First-principles data

| formula | symmetry | theory | result |
|---|---|---|---|
| Re$_3$SnSbAs$_5$ | Fmm2 | r2SCAN+rVV10 | total magnetic moment per formula unit 0.00 μB |
| HfNF | Cc | r²SCAN | total spin moment per formula unit 0.00 μB |